{"compound": "Rh7Tb4Sb6", "space_group": "Im-3m", "method": "r2SCAN meta-GGA", "unit cell volume (34 atoms) [Å³]": 670.5, "volume per atom [Å³]": 19.72}
{"compound": "Cd5ZnTe6", "space_group": "P31m", "method": "bond-order (force field)", "cell volume (12 atoms) [Å³]": 394.3}
{"compound": "wurtzite InP", "space_group": "P6_3mc", "method": "GFN1-xTB (tight binding)", "unit cell volume (Z = 2) [Å³]": 106.8}
{"compound": "rock salt NaBr", "space_group": "Fm-3m", "method": "r2SCAN meta-GGA", "unit cell volume [Å³]": 208.7, "number of atoms in the cell": 8, "volume per atom [Å³]": 26.09}
{"compound": "BeW2B2", "space_group": "Cmmm", "method": "r2SCAN meta-GGA", "cell volume V [Å³]": 100.1, "number of atoms in the cell": 10}
{"compound": "AlZnNi3Ca", "space_group": "P-62m", "method": "r2SCAN meta-GGA", "cell volume [Å³]": 266.0, "number of formula units Z": 3}
{"compound": "GeSiO4", "space_group": "P-3m1", "method": "DFT (PBE)", "volume of the conventional unit cell [Å³]": 230.8, "number of formula units Z": 2}
{"compound": "IrBiTe", "space_group": "P2_13", "method": "r2SCAN meta-GGA", "unit-cell volume [Å³]": 283.3, "number of formula units Z": 4}
{"compound": "Cr4B", "space_group": "P6_3mc", "method": "r2SCAN meta-GGA", "unit cell volume (10 atoms) [Å³]": 114.6}
{"compound": "TiSrO3", "space_group": "R-3", "method": "PET-OMat-S (machine-learned potential)", "unit cell volume (hexagonal axes, Z = 6) [Å³]": 408.4, "volume per atom [Å³]": 13.61}
{"compound": "In2Se", "space_group": "P6_3/mmc", "method": "SevenNet-0 (machine-learned potential)", "volume of the conventional unit cell [Å³]": 167.3, "number of formula units Z": 2}
{"compound": "Al2GaInNP3", "space_group": "Cm", "method": "MACE-MPA-0 (machine-learned potential)", "volume of the unit cell (Z = 4) [Å³]": 625.3}